PBE+D3(BJ) gives ordered Cd0.5Zn0.5S [P-4m2, #115] (+2.4% biaxial strain in the (001) plane) a frequency of the lowest Γ-point optical mode (negative values denote imaginary frequencies) of 68.26 cm-1. EAM (force field) predicts that hcp Ag (-0.5% biaxial strain in the (0001) plane) has a frequency of the lowest Γ-point optical mode (negative values denote imaginary frequencies) of 77.44 cm-1.